- Ca2PdAl3 [R-3m]: r²SCAN (remark: metallic, and in good metals electrons carry most of the heat) electron thermal conductivity k_e at 300 K (WF law) 49 W/m·K, B/G ratio 1.47, longitudinal acoustic velocity 6.15 km/s, transverse speed of sound 3.67 km/s, Debye sound velocity v_D 4.06 km/s, θ_D 445 K, minimum lattice thermal conductivity 1.0 W/m·K
- Ca6ZnGa [I4/mmm]: r²SCAN imaginary part of the interband dielectric function at 3 eV 4.0, imaginary part of the interband dielectric function at 5 eV 3.7
- SnSi9 [I-4]: HSE calculated smallest direct band-gap energy E_g,dir 1.74 eV, calculated E_g (with SOC) 1.07 eV
- Y3Zn8Ga3 [Immm]: r²SCAN B_0 84 GPa
- SnAs2O4 [P21/c], at 300 K: r²SCAN cutoff frequency for 50% of the phonon heat transport in 100 nm grains 37 cm^-1, cutoff frequency for 90% of the phonon heat transport in 100 nm grains 496 cm^-1
- Heusler Co2MnGe (331): r²SCAN surface energy per unit area 2.27 J/m²
- chalcopyrite ZnSnN2 [I-42d], interstitial H atom: DD-RSH-CAM (+/0) donor level above the valence band 1.25 eV, (+/0) donor level below the conduction band 0.00 eV
- TlLaI [R-3m]: r2SCAN+rVV10 average electron effective mass 0.67 m_e
- AuAlS2 [I-42d]: PBE0 calculated bandgap energy 2.31 eV
- La4Zn2O [I4/mmm]: r²SCAN a-axis lattice constant 5.058 Å, c 14.75 Å, density 6.182 g cm⁻³, average nearest-neighbor distance 2.687 Å, closest atom–atom distance 2.529 Å
- Rh5Zn2SnB2 [P4/mbm]: r²SCAN mean Bader charge on rhodium atoms -0.44 e, mean Bader charge on zinc atoms 0.67 e, mean Bader charge on tin atoms 0.65 e, mean Bader charge on boron atoms 0.09 e
- SrCa2SSe2 [Immm], (001) in-plane biaxial strain of -1.2%: DD-RSH-CAM+SOC calculated min. direct gap 4.147 eV
- VGeO4 [I-4]: r²SCAN enthalpy of formation -2.07 eV per atom
- La3Cd gate electrode on a-ZrO2: r2SCAN with HSE06 band edges (remark: a learned potential made the glass; doubtful) Φ_Bp 4.32 eV
- ZnGeAs2 [P-4m2]: r²SCAN shortest Zn–As bond length 2.42 Å, shortest Ge–As bond length 2.47 Å
- NiPt5 [Cmmm]: r²SCAN volume 14.7 Å³/atom
- LaIn4 [Imma]: r²SCAN mean Bader basin volume V_Bader of La 24.8 Å³, mean Bader basin volume V_Bader of In 27.2 Å³
- Sr2RhSbO6 [P2_1/c], Rh-on-Sb antisite defect: HSE (remark: further charges may be stable) (0/-) acceptor level above the valence band 0.50 eV, (0/-) acceptor level below the conduction band 1.53 eV, (-/2-) double acceptor level above the valence band 1.37 eV, (-/2-) double acceptor level below the conduction band 0.66 eV
- Sb7O5F11 [C2]: HSE calculated smallest direct band-gap energy E_g,dir 5.06 eV, calculated E_g (with SOC) 5.02 eV, calculated minimum direct band gap with spin-orbit coupling 5.02 eV
- α-quartz SiO2 [P3221], Al on Si's site next to Zr on Si's site: HSE (remark: the host may rearrange around Al_Si–Zr_Si(+1)) (+/0) donor level above the valence band 0.17 eV, (+/0) donor level below the conduction band 7.61 eV
- SrZnNiO3 [Pmc21]: r2SCAN+U J_s 0.00 T, lowest energy among non-FM spin configurations, referenced to FM -76 meV per magnetic atom
- melt-quenched amorphous GeTeSe (atomic ratio Ge:Te:Se = 23:29:48): r2SCAN+rVV10 (remark: a learned potential made the glass; this method failed its lab check; its conductivities tend to be low) AF thermal conductivity at 600 K 0.124 W/m·K
- NaSc2Ti4Nb4N11 [P-3m1]: r²SCAN B_0 243 GPa
- KCeBe2H8 [R-3m]: r²SCAN energy offset ΔE to the next same-spin valence band 2.28 eV